Simulation summary

Q: What does r²SCAN+U give for tetragonal Ho₈Cr₇TaO₃₂ (I-42m, #121)?
A: The E_form is -2.91 eV atom⁻¹.

Task: estimate the r²SCAN+U result for Ca3Co3Fe2O12 (Ia-3d).
Answer: E_form -1.82 eV atom⁻¹

Q: What does r²SCAN+U give for tetragonal Na₂LiUO₄ (I4/mmm, #139)?
A: The E_form is -2.68 eV atom⁻¹.

Q: What does PET-OMAD-S+D3(BJ) (machine-learned potential) give for monoclinic HfSnPt₂S₈ (C2/c, #15)?
A: The E_form is -0.77 eV atom⁻¹.

Task: estimate the HSE06 result for tetragonal Nb₂MoCo (P4/mmm, #123).
Answer: E_form -0.19 eV atom⁻¹

Q: What does r2SCAN give for orthorhombic Rb₂GeClBr₃ (Immm, #71)?
A: The E_form is -1.56 eV atom⁻¹.

Task: estimate the r²SCAN+rVV10 result for defect chalcopyrite zinc gallium telluride (I-4, #82).
Answer: E_form -0.45 eV atom⁻¹

Task: estimate the r2SCAN result for tetragonal Ca₂Ag₄InSn₃ (P-4m2, #115).
Answer: E_form -0.30 eV atom⁻¹

Q: What does r²SCAN+U give for trigonal BaPuTiO₆ (P-31c, #163)?
A: The E_form is -3.02 eV atom⁻¹.

Task: estimate the r²SCAN+rVV10 result for CsDyW2O8 (Pccm).
Answer: E_form -2.80 eV atom⁻¹

Task: estimate the r2SCAN result for monoclinic RbV₂O₆H (C2/c, #15).
Answer: E_form -2.24 eV atom⁻¹

Task: estimate the r2SCAN result for HfPd2In (Fm-3m).
Answer: E_form -0.74 eV atom⁻¹